r2SCAN run on Y₂HfP₃ (space group I4/mmm, #139) finished: cell volume V (12 atoms) = 251.2 Å³
r2SCAN+U run on vanadium(II) oxide (space group P6̄m2, #187) finished: cell volume V = 19.66 Å³, number of formula units Z = 1
r2SCAN+rVV10 run on calcium tetrahydroborate (space group P4₂/m, #84) finished: cell volume V = 189.9 Å³, number of atoms in the cell = 22
LDA run on MoIrSi (space group F4̄3m, #216) finished: cell volume V = 193.7 Å³, number of formula units Z = 4